When Sc2Mg3Zn7 (No. 164) is calculated with r²SCAN, the total magnetic moment per formula unit is 0.00 μB.

We ran GGA-PBEsol on ScPtCoIn (No. 216) (remark: other calculations of this phase find no net moment) and found that its magnetic moment per formula unit is 1.05 μB.

When Ce3Co7P5 (No. 119) is calculated with r²SCAN (remark: the magnetic order is undecided), the magnetic moment per formula unit is 5.92 μB.

When RbIr2Si2 (No. 139) is calculated with r²SCAN, the total spin moment is 0.00 μB per formula unit.

We ran GGA-PBE on VW3S4Se4 (No. 156) (remark: another spin order may be lower) and found that its magnetic moment is 0.73 μB per formula unit.

When Na3Pr2YO6 (No. 70) is calculated with r2SCAN+rVV10 (remark: 4f moments left out), the magnetic moment is 0.00 μB per formula unit.

When Eu2SiSe4 (No. 122) is calculated with r2SCAN+rVV10, the total spin moment per formula unit is 14.0 μB.

We ran HSE06 on CaMn3O4 (No. 31) and found that its total spin moment is 0.00 μB/formula unit.

When TiAl12 (No. 148) is calculated with r²SCAN, the total magnetic moment is 0.00 μB per formula unit.

When Co2Pd2Ni3 (No. 12) is calculated with r²SCAN (remark: another spin order may be lower), the magnetic moment per formula unit is 6.70 μB.

When Fe13Sn3 (No. 221) is calculated with GGA-PBE, the total magnetic moment per formula unit is 28.55 μB.

When CoAu2Ni2 (I4mm) is calculated with GGA-PBEsol (remark: another spin order may be lower), the net moment per formula unit is 2.53 μB.

We ran GGA-PBEsol on Fe2Co2PtNi (No. 38) (remark: another spin order may be lower) and found that its total spin moment per formula unit is 9.51 μB.

We ran r²SCAN on In2TeSe (R3m) and found that its total magnetic moment is 0.00 μB per formula unit.

When vanadium arsenide (VAs) (No. 63) is calculated with r²SCAN, the magnetic moment is 0.00 μB per formula unit.

When MgTiNb2 (No. 6) is calculated with r²SCAN (remark: the magnetic order is undecided), the total magnetic moment is 0.15 μB per formula unit.